{"compound": "MgInGaF₆", "space_group": "P312, No. 149", "method": "DFT (r2SCAN)", "E above hull [meV atom⁻¹]": 34, "cohesive energy Ec [eV/atom]": 4.31, "density ρ [g/cm^3]": 3.80}
{"compound": "Rb₂CaYbSb₂", "space_group": "P4̄m2, No. 115", "method": "r2SCAN+rVV10", "E above hull [meV atom⁻¹]": 2, "cohesive energy Ec [eV/atom]": 2.91, "density ρ [g/cm^3]": 4.36, "formation energy with SOC [eV/atom]": -0.942}
{"compound": "Sr₃GaN₃", "space_group": "P6₃/m, No. 176", "method": "DFT (r2SCAN)", "E above hull [meV atom⁻¹]": 0.0, "cohesive energy Ec [eV/atom]": 4.03, "density ρ [g/cm^3]": 4.64, "measured": "density = 4.616 g/cm³ (hexagonal, 235 K, calculated from X-ray cell)"}
{"compound": "K₅BiO₅", "space_group": "C2/c, No. 15", "method": "DFT (r2SCAN)", "E above hull [meV atom⁻¹]": 0.0, "cohesive energy Ec [eV/atom]": 3.31, "density ρ [g/cm^3]": 3.74, "formation energy with SOC [eV/atom]": -1.384}
{"compound": "K₂TlGaCl₄", "space_group": "P2/m, No. 10", "method": "r2SCAN+rVV10", "E above hull [meV atom⁻¹]": 106, "cohesive energy Ec [eV/atom]": 3.16, "density ρ [g/cm^3]": 3.41, "formation energy with SOC [eV/atom]": -1.581}
{"compound": "AgSnO(AsO4)", "space_group": "C2/c", "method": "DFT (r2SCAN)", "E above hull [meV atom⁻¹]": 2, "cohesive energy Ec [eV/atom]": 4.22, "density ρ [g/cm^3]": 6.03, "formation energy with SOC [eV/atom]": -1.319}
{"compound": "Sm₂Mo₂O₇", "space_group": "I4₁/a, No. 88", "method": "r2SCAN+U", "remark": "4f levels left out", "E above hull [meV atom⁻¹]": 0.0, "density ρ [g/cm^3]": 7.08, "non-4f contribution to the total magnetic moment [μB per formula unit]": 4}
{"compound": "C12H8N2O6S", "space_group": "P21", "method": "r2SCAN+rVV10", "E above hull [meV atom⁻¹]": 492, "cohesive energy Ec [eV/atom]": 4.99, "density ρ [g/cm^3]": 1.72}